formula & space group & functional & share of polar phonons in the pure crystal's scattering of holes at 600 K [%] & ratio of the best axis's peak power factor with holes at 600 K by AMSET to the worst axis's at that doping & peak power factor with holes at 600 K by AMSET along the best axis [μW/(cm K²)] & conductivity with 10¹⁹ holes per cm³ at 600 K by AMSET [S/cm] & mobility with 10¹⁹ holes per cm³ at 600 K by AMSET [cm²/(V s)] \\
\hline
half-Heusler NbCoSn & - & AMSET without the carriers' screening of phonons (r2SCAN's bands fitted to HSE06's, with spin-orbit coupling) & 85 & 1.0 & 128.5 & 35 & 22 \\
Cd$_{3}$Se$_{2}$S & Cc & AMSET without the carriers' screening of phonons (r2SCAN's bands fitted to HSE06's, with spin-orbit coupling) & 93 & 1.2 & 9.2 & 14 & 8 \\